Calculated properties

BaSm₂PtO₅ (space group P4/mbm), Pt_Ba center / r²SCAN with HSE06 band edges / PL FWHM (300 K, hole capture, initial charge -2) 0.40 eV
ilmenite-type CaSnO₃, Li_Ca center / r²SCAN with HSE06 band edges / PL FWHM (300 K, electron capture, initial charge 0) 0.64 eV
GaS (space group P6̄m2), P_S center, crystallographic position 2i, (x, y, z) = (2/3, 1/3, 0.15) / r²SCAN+rVV10 with HSE06 band edges / PL FWHM (300 K, electron capture, initial charge 0) 0.33 eV
pyrochlore Sc₂Si₂O₇, Zr_Sc center / r²SCAN with HSE06 band edges / PL FWHM (300 K, hole capture, initial charge 0) 0.60 eV
Zn₂TeSe (space group P3m1), Se_Zn center, 1b site (1/3, 2/3, 0.47) / r²SCAN+rVV10 with HSE06 band edges (remark: further charges may be stable) / PL FWHM (300 K, hole capture, initial charge -2) 0.22 eV
Zr₅Ti₇O₂₄ (space group Pc), Tiᵢ center / r²SCAN with HSE06 band edges / PL FWHM (300 K, hole capture, initial charge +3) 0.64 eV
Bi₆Ti₃TeO₁₈ (space group P1), N_O center, site 1a: 0.39 0.36 0.41 / r²SCAN with HSE06 band edges / PL FWHM (300 K, electron capture, initial charge 0) 0.65 eV
KLi₄NbO₅ (space group P1̄), Mg_Li center, Wyckoff 2i, at 0.16 -0.0 0.38 in direct coordinates / r²SCAN with HSE06 band edges (remark: further charges may be stable) / PL FWHM (300 K, hole capture, initial charge 0) 0.58 eV